Simulation summary

When Rb2SnSeS2 in C2/m is calculated with r²SCAN+rVV10, the hole mass along the b-axis is 0.99 m0, the effective hole mass along a direction tilted 16° from the normal to the a–b plane is 3.8 m0 and the hole effective mass at 16 degrees from the crystallographic a direction is 7.1 m0.